{"formula": "CdMgTe₂", "sg": "Pmc2₁, no. 26", "case": "migration of the Mg interstitial, ion charge: 2, path: the easiest that leads in all three directions", "xc": "r2SCAN+rVV10 on a learned potential's paths", "migration barrier Em for 3D percolation [eV]": 0.49}
{"formula": "ZrCoC", "sg": "P-62m", "xc": "r²SCAN", "DOS at the Fermi level [per eV per atom]": 0.25}
{"formula": "Al₂CS", "sg": "P3̄m1, no. 164", "xc": "r2SCAN+rVV10", "formation energy [eV/atom]": -0.73}
{"formula": "Au₂AgMg", "sg": "I4̄m2, no. 119", "xc": "r²SCAN", "remark": "metallic, and in good metals electrons carry most of the heat", "K/μ": 3.39, "vl [km s⁻¹]": 3.54, "shear wave velocity [km s⁻¹]": 1.63, "mean sound velocity vm [km s⁻¹]": 1.84, "Debye temperature (ΘD) [K]": 211, "minimal lattice thermal conductivity (k_min) [W m-1 K-1]": 0.57}